First-principles data

Crystal  Symmetry  Case  Functional  Remark  Result
Tl3OCl  P6_3/mmc  -  r2SCAN+rVV10  -  volume 25 Å³ per atom
ZnGa4Bi  C2/m  -  r²SCAN  -  reflectance (450 nm) 72 %; reflectance (550 nm) 70 %; reflectance (633 nm) 69 %; reflectance (650 nm) 68 %
Mo (110) coating on Ta-terminated TaN (0001) (ε-TaN structure)  -  -  r2SCAN+rVV10  -  work of separation 5.88 J/m²; work of adhesion (at most twice the metal's surface energy) 5.88 J/m²; contact angle 42 degrees; spacing 2.24 Å
InClF2  P4_2/mnm  -  r2SCAN shifted to the HSE06 gap  -  onset of direct absorption at 1 per μm 4.81 eV; calculated onset above band gap 0.52 eV; onset of direct absorption at 10 per μm 6.39 eV; direct absorption at 589 nm 0.00 per μm; efficiency of an ideal solar cell 0.5 μm thick by direct absorption 0.0 %
Ba3Sn2  P43212  -  HSE06 + SOC  -  undoped conductivity over relaxation time (600 K) 0.010 ×10¹⁸ per Ω m s; undoped conductivity over relaxation time (900 K) 0.14 ×10¹⁸ per Ω m s
HfO2  Pca2_1  Si_Hf-Si_Hf complex  HSE  the host may rearrange around Si_Hf–Si_Hf(+2)  binding energy (positive if they attract) (Si_Hf(+1) + Si_Hf(+1) → Si_Hf–Si_Hf(+2)) 0.74 eV
SiCaBOxNy glass (Si:Ca:B = 71:19:10, O:N = 29:71)  -  -  r2SCAN+rVV10  a learned potential made the glass  longitudinal speed of sound 8.06 km/s; transverse speed of sound 4.55 km/s
(V0.625Nb0.375)2O5  C2/c  configurationally random alloy  HSE  -  gaps to the conduction edge at other points (zone-boundary point k = (1, 0, 0)) 3.00 eV; gaps to the conduction edge at other points (near k = (0.75, 0, −0.37)) 3.03 eV; gaps to the conduction edge at other points (zone-boundary point k = (0.5, 0.5, 0)) 3.33 eV; gaps to the conduction edge at other points (near k = (0, 0.55, 0)) 3.35 eV; gaps to the conduction edge at other points (near k = (0.1, 0.45, 0.04)) 3.36 eV
Y2ZrRh2  Immm  -  r²SCAN  -  colour CIELAB (L*) 79; colour CIELAB (a*) 1; colour CIELAB (b*) 2; colour CIELAB (C*) 3
Ni3Ir2  R-3m  -  r²SCAN  -  elastic constant (C11) 506 GPa; elastic constant (C12) 186 GPa; elastic constant (C13) 132 GPa; elastic constant (C33) 455 GPa; elastic constant (C44) 110 GPa; elastic constant (C14) -30.0 GPa
CsCeHgS3  Cmcm  -  r2SCAN+rVV10  -  calculated band gap 0.6 eV
LiNbOsSn  F-43m  -  RPA@r2SCAN  -  formation energy -0.4 eV per atom